Simulation summary

crystal & space group & system & functional & remark & result \\
\hline
Mg14InGa & P4/mmm & - & DFT (r2SCAN) & - & absolute value of the nuclear quadrupole coupling constant of gallium 5.44 MHz; position of the highest-frequency peak in the gallium NQR spectrum 2.72 MHz \\
TiAl(001) (P4/mmm)/BaHCl(001) (P4/nmm) interface & - & - & r2SCAN+rVV10 & - & shortest nearest-neighbor distance across the interface 2.53 Å; interface dipole potential step ΔV 1.96 eV \\
Nd$_{3}$Ti$_{4}$O$_{12}$ & Pnma & - & hybrid DFT (HSE06) & 4f levels left out & calculated min. direct gap 1.47 eV \\
Hf$_{2}$TiTaN & P4/mmm & - & DFT (r2SCAN) & - & shear elastic modulus 100 GPa; elastic modulus (E) 254 GPa; lateral contraction ratio ν 0.26; mass density 12.1 g/cm3; bulk modulus 179 GPa; universal elastic anisotropy index 0.24 \\
Ca2BiNbO6 & Cmc21 & - & DFT (r2SCAN) & - & stiffness matrix element C$_{44}$ 27.7 GPa; stiffness matrix element C$_{55}$ 26.9 GPa; stiffness matrix element C$_{66}$ 9.6 GPa \\
PdV$_{2}$O$_{6}$ & C2/c & - & r2SCAN+U & - & relative weight of four-phonon processes in the scattering of heat-conducting phonons at 300 K (r2SCAN+U Boltzmann transport) 22.5 % \\
TaNiPt & C2/m & at 1.5 gigapascals & DFT-PBEsol & - & V/N 14 Å³ per atom \\
Cmc21 SrBi2Ta2O9(100) on Fm-3m NaCl(100) & - & - & r2SCAN+rVV10 & - & work of interfacial separation 0.656 J m-2; shortest nearest-neighbor distance across the interface 2.28 Å; interface dipole potential step ΔV 1.43 eV \\
FeCr$_{2}$N$_{3}$ & C2/m & - & DFT (r2SCAN) & - & calculated energy gap 0.2 eV \\
Ga2BNP2 & Cm & - & DFT-PBEsol & - & lowest optical phonon frequency at Γ (imaginary shown as negative) 119.1 cm⁻¹ \\
La$_{3}$AgGeS$_{7}$ & P6$_{3}$ & - & hybrid DFT (HSE06) & - & V/N 23 Å³ per atom \\
Rh$_{2}$VGe & Pmmn & - & DFT (r2SCAN) & - & net spin moment 0.0 μB per atom \\
AuPTe & Cm & uniaxially strained by +2.4% along [010] & hybrid DFT (HSE06) & - & electronic density of states near the Fermi level (within about 0.2 eV) 0.211 states/eV per atom \\
Au5In & C2/m & - & DFT (r2SCAN) & - & In-site V$_{zz}$ -2.15 ×10²¹ V/m²; In quadrupolar asymmetry parameter η$_{Q}$ 0.07; absolute value of the nuclear quadrupole coupling constant of indium 40.2 MHz; position of the highest-frequency peak in the indium NQR spectrum 6.70 MHz \\
Sr$_{2}$Sc$_{2}$O$_{5}$ & C2/m & conduction electrons & r2SCAN+SOC & - & maximum S²σ/τ at 300 K 8.1 ×10¹⁰ W/(m K² s); maximum S²σ/τ at 600 K 28 ×10¹⁰ W/(m K² s); maximum S²σ/τ at 900 K 49 ×10¹⁰ W/(m K² s) \\
Tl$_{7}$InO$_{12}$ & R$\bar{3}$ & - & hybrid DFT (HSE06) & - & calculated min. direct gap 0.50 eV \\